Simulation summary

| Crystal | Space group | System | Functional | Remark | Result |
|---|---|---|---|---|---|
| antimony-selenium-sulfur glass (40 at.% Sb, 28 at.% Se and 32 at.% S) | - | - | r2SCAN+rVV10 | a learned potential made the glass; this method failed its lab check; its conductivities tend to be low | Allen-Feldman thermal conductivity (600 K) 0.184 W/(m K) |
| tetradymite (Bi2Te2S) | R-3m | Ni on Bi's site, in the growth that favours it most | r2SCAN+rVV10 with HSE06 band edges | - | formation energy with Fermi level at valence band top (charge +1) 1.44 eV; formation energy with Fermi level at valence band top (charge 0) 1.45 eV; formation energy with Fermi level at valence band top (charge -1) 1.68 eV; formation energy with Fermi level at valence band top (charge -2) 2.85 eV; formation energy with Fermi level at valence band top (charge -3) 3.69 eV |
| Ti$_{3}$AlC$_{2}$(0001) [P6$_{3}$/mmc]/InSb(111)A [F-43m] | - | - | r2SCAN+rVV10 | - | shortest distance across 2.72 Å; interface dipole 0.383 eV |
| monoclinic Ga$_{3}$SiCN$_{3}$ | #6 | - | r2SCAN + SOC | - | valence spin splitting 0.00 meV; conduction spin splitting 0.00 meV |
| orthorhombic CaCo$_{2}$GeC | #63 | - | r2SCAN | metallic, and in good metals electrons carry most of the heat | bulk over shear modulus 1.80; longitudinal sound speed 6.36 km/s; transverse sound speed 3.59 km/s; mean sound speed 4.00 km/s; Debye temperature 499 K; minimum lattice thermal conductivity 1.3 W/(m K) |
| ZrBr4 | P2/c | - | r2SCAN+rVV10 shifted to the HSE06 gap | - | refractive index at long wavelengths 2.07; electronic permittivity 4.27; refractive index at 589 nm 2.16; birefringence at long wavelengths 0.098; birefringence at 589 nm 0.122; Abbe number 15 |
| triclinic CaSn$_{2}$F$_{6}$ (calcium tin fluoride) | #2 | - | r2SCAN+rVV10 and r2SCAN | - | strongest Raman line 100 cm-1; strongest Raman line percent of area 14; strongest Raman line efficiency 58 ×10⁻⁹ per cm per sr; total Raman efficiency 410 ×10⁻⁹ per cm per sr; mean electronic permittivity 3.08 |
| monoclinic Ba$_{2}$SiSe$_{4}$ | #11 | v$_\text{Si}$ defect, under the most favorable growth conditions for the defect | r2SCAN+rVV10 with HSE06 band edges | - | formation energy with Fermi level at valence band top (charge +2) 0.26 eV; formation energy with Fermi level at valence band top (charge +1) 0.65 eV; formation energy with Fermi level at valence band top (charge 0) 1.50 eV; formation energy with Fermi level at valence band top (charge -1) 2.99 eV; formation energy with Fermi level at valence band top (charge -2) 4.19 eV; formation energy with Fermi level at valence band top (charge -3) 6.47 eV |
| orthorhombic MnCu$_{14}$Si (manganese copper silicide) | #38 | - | r2SCAN | - | nearest neighbours (Cu–Cu) 2.50 Å; nearest neighbours (Cu–Si) 2.51 Å; nearest neighbours (Mn–Si) 2.53 Å |
| perovskite LaRhO$_{3}$ | - | N$_\text{O}$ defect, Wyckoff 8d, x = 0.2, y = 0.55, z = 0.7, optimal growth conditions for forming this defect | r2SCAN with HSE06 band edges | - | formation energy with Fermi level in mid gap 2.63 eV |
| monoclinic Na$_{2}$CdSnO$_{4}$ (sodium cadmium tin oxide) | #10 | - | r2SCAN | - | energy above hull 28 meV/atom; cohesive energy 3.96 eV/atom; density 5.67 g/cm³; formation energy with spin-orbit coupling -1.726 eV/atom |
| WMo3Se8 | P-6m2 | Mo vacancy, site 2h at 1/3 2/3 0.25 | r2SCAN+rVV10 with HSE06 band edges | further charges may be stable | zero phonon line (electron capture at charge 0) 0.98 eV; relaxation energy (electron capture at charge 0) 0.14 eV; mean phonon energy (electron capture at charge 0) 18 meV; lower bound on the Huang Rhys factor (electron capture at charge 0) 7.9; classical barrier to nonradiative capture (electron capture at charge 0) 1.23 eV; emission peak if radiative (electron capture at charge 0) 0.83 eV |
| orthorhombic K$_{2}$PdS$_{2}$ (potassium palladium sulfide) | #36 | - | r2SCAN | - | mean electron mass 0.80 m_e |
| cubic Ni$_{2}$Zn$_{3}$Si (nickel zinc silicide) | #227 | - | anisotropic Eliashberg theory in r2SCAN | - | superconducting temperature by anisotropic Eliashberg theory in r2SCAN, with any correction for spin-orbit coupling 0.0 K |
| YZnInTe3 | P21/m | - | r2SCAN+rVV10 | - | nearest neighbours (Zn–Te) 2.64 Å; nearest neighbours (Y–Te) 3.06 Å; nearest neighbours (In–Te) 3.29 Å |
| monoclinic Tl$_{2}$Au$_{2}$P$_{2}$Se$_{6}$ | #12 | electrons | HSE06 + SOC | - | Seebeck coefficient at 300 K (doping 1e+18 per cm³) -426 μV/K; Seebeck coefficient at 300 K (doping 1e+19 per cm³) -240 μV/K; Seebeck coefficient at 300 K (doping 1e+20 per cm³) -105 μV/K; Seebeck coefficient at 300 K (doping 1e+21 per cm³) -23 μV/K |
| monoclinic RbNaTiO$_{3}$ (rubidium sodium titanium oxide) | #15 | holes | HSE06 + SOC | - | Seebeck coefficient at 300 K (doping 1e+18 per cm³) 734 μV/K; Seebeck coefficient at 300 K (doping 1e+19 per cm³) 536 μV/K; Seebeck coefficient at 300 K (doping 1e+20 per cm³) 341 μV/K; Seebeck coefficient at 300 K (doping 1e+21 per cm³) 164 μV/K |
| hexagonal CaCo$_{12}$O$_{19}$ (calcium cobalt oxide) | #194 | - | r2SCAN+U | - | mean Bader charge (Ca) 1.65 e; mean Bader charge (Co) 1.53 e; mean Bader charge (O) -1.05 e |
| rhombohedral V$_{2}$CrGaO$_{6}$ (vanadium chromium gallium oxide) | #146 | Va$_\text{V}^{×}$ defect (site 2 of 2), 40-site supercell | AK13 | - | net spin moment of the cell 1 μB; largest spin moment on one atom 2.871 μB |
| HfSe$_{2}$(0001) [P-3m1] contacted by Cd(0001) [P6$_{3}$/mmc] | - | - | r2SCAN+rVV10 with HSE06 band edges | this method failed a lab check: a barrier's change between two metals on one substrate | electron barrier 0.193 eV; hole barrier 0.806 eV |
| Ti2Pt9In | P4/mmm | V substituting for Ti, 1 in 4 | TM | doubtful: it includes the strain energy of another functional's geometry | substitution energy 1.78 eV |
| GdNiO2 | P4/mmm | at 4 GPa | PBEsol+DMFT | - | largest lasting moment of a d shell in the paramagnet 0.704 μB; largest instantaneous moment of a d shell 1.075 μB; mass enhancement of the quasiparticles 7.968 |
| ScPd5 | Cmmm | - | r2SCAN | - | reflectance (450 nm) 60 %; reflectance (550 nm) 53 %; reflectance (633 nm) 52 %; reflectance (650 nm) 54 % |
| Sr0.25Ba0.75WO4 | I41/a | random alloy | r2SCAN | - | mean nearest neighbour distances (Sr–O) 2.65 Å; mean nearest neighbour distances (Ba–O) 2.75 Å |